With DFT (LDA), we obtain for hexagonal MgSc2N in #194 a mean density of states in a window of roughly ±0.2 eV centred on EF of 0.966 states/eV per atom.
With r2SCAN+rVV10, we obtain for W(110) on Pt2Si(112) (ThH2 structure) a work of separation (WoS) of 4.40 J m⁻², a work of adhesion Wad (at most 2γ_metal) of 4.40 J m⁻², a Young contact angle θY of 83 deg and a metal–substrate distance of 2.20 Å.
With DFT (r2SCAN), we obtain for cubic KBa3Ta4O12 in #229 a D_calc of 8.43 g/cm^3, an E_compound − E_competing phases of 14 meV/atom, a cohesive energy of 6.76 eV atom⁻¹ and a DOS(EF) of 0.20 per eV per atom.
Calculations on rhombohedral Li2Bi4Te in #166 with r2SCAN+D4 yield a G of 6 GPa and a Young's modulus of 18 GPa.
Calculations on (NH4)4Rh(NO3)Cl6 in R32 with r2SCAN+rVV10 yield an electron DOS effective mass of 5.7 m_e, a 300 K effective density of conduction-band states NC of 3.4e+20 per cm³, a spacing of the two lowest CBs of 0.28 eV, a hole effective mass of 8.4 m_e, a density of states effective mass of holes of 17 m_e and an effective density of states in the valence band at 300 K of 1.8e+21 per cm³.
With r2SCAN and HSE06, we obtain for Gd3MnGaS7 in P63 an elastic tensor component C11 of 111 GPa, an elastic tensor component C12 of 34.0 GPa, an elastic tensor component C13 of 44.4 GPa, an elastic tensor component C33 of 92.9 GPa and an elastic tensor component C44 of 41.1 GPa.
Calculations on hole-type charge carriers in monoclinic BaAgVS4 in #11 with r2SCAN + spin-orbit coupling (remark: The undoped crystal's own electrons and holes change the coefficient by 10 μV/K or more up to 10¹⁸ per cm³ at 900 K, and the second set's often at heavier doping and lower temperature too. Those values hang on the gap, and on giving electrons and holes the same relaxation time. r2SCAN usually makes a gap too narrow) yield a Seebeck coefficient S at T = 300 K and doping concentration 1e+18 cm⁻³ of 606 μV K⁻¹, a Seebeck coefficient S at T = 300 K and doping concentration 1e+19 cm⁻³ of 409 μV K⁻¹, a Seebeck coefficient S at T = 300 K and doping concentration 1e+20 cm⁻³ of 220 μV K⁻¹ and a Seebeck coefficient S at T = 300 K and doping concentration 1e+21 cm⁻³ of 77 μV K⁻¹.
Calculations on tetragonal MgC2 in #136 with r2SCAN+rVV10 yield a bulk modulus of 85 GPa.
Calculations on triclinic C28H28CuN2O8 in #2 with r2SCAN+rVV10 yield an elastic tensor component C24 of 1.6 GPa, an elastic tensor component C25 of -1.9 GPa, an elastic tensor component C26 of -4.4 GPa, an elastic tensor component C34 of -7.0 GPa, an elastic tensor component C35 of 2.1 GPa and an elastic tensor component C36 of 1.3 GPa.
With DFT (r2SCAN), we obtain for Sc4Sn3Ge in Pmm2 (-3% uniaxial strain along [001]) a longest center-to-vertex distance in the Sn coordination polyhedron of 3.185 Å and an average Poisson strain of 0.528 %.
With DFT (r2SCAN), we obtain for tetragonal Y2MgPt4Ge3 in #115 a DOS at EF with SOC of 0.60 per eV per atom.
With hybrid DFT (HSE06), we obtain for monoclinic BiGaCr2S6 in #11 an ε_inf of 7.92, a refractive index (RI) of 2.81, a birefringence of 0.278, a sub-gap reflectivity R of 0.226 and an electronic polarizability of 34.3 Å³ per formula unit.